compound, space group, functional, result
MgCdZn2O4, "Cm, #8", MACE-MPA-0 (machine-learned potential), unit-cell volume 214.5 Å³; number of formula units Z 2
Cd5S2Se2Te, "I-4m2, #119", DFT (PBEsol), unit cell volume (20 atoms) 557.9 Å³